Simulation summary

[r2SCAN meta-GGA] cubic perovskite H3KMg: isochoric heat capacity (50 K) = 11.0 J/(mol K), isochoric heat capacity (100 K) = 30.0 J/(mol K), isochoric heat capacity (200 K) = 52.0 J/(mol K), isochoric heat capacity (298 K) = 70.0 J/(mol K), isochoric heat capacity (600 K) = 101.5 J/(mol K), isochoric heat capacity (1000 K) = 115.0 J/(mol K)